Calculated properties

## Sr2AuBi in Fm-3m
SOGGA results
unit cell volume (Z = 4): 479.8 Å³

## SrAg4Sn in F-43m
PET-OMat-S (machine-learned potential) results
unit cell volume: 534.2 Å³
number of atoms in the cell: 24
volume per atom: 22.26 Å³

## rhombohedral NiRhF<sub>6</sub> in R-3
r2SCAN results
unit cell volume (hexagonal axes): 280.6 Å³
number of atoms in the cell: 24

## tetragonal PbSi<sub>2</sub>Ge<sub>3</sub> in I-4m2
PBEsol results
unit cell volume: 290.9 Å³
number of formula units Z: 2

## monoclinic Ni<sub>4</sub>MgSb in C2/m
r2SCAN results
unit cell volume (12 atoms): 154.4 Å³
volume per atom: 12.87 Å³

## cubic perovskite cesium lead trifluoride
PET-MAD-S 1.6+D3(BJ) (machine-learned potential) results
unit cell volume (Z = 1): 111.5 Å³

## hexagonal HfAl in P-6m2
PET-OMat-S (machine-learned potential) results
unit cell volume (2 atoms): 39.26 Å³

## monoclinic ZrSe<sub>2</sub>Br<sub>2</sub> in C2/m
r2SCAN+rVV10 results
unit cell volume (20 atoms): 550.2 Å³
volume per atom: 27.51 Å³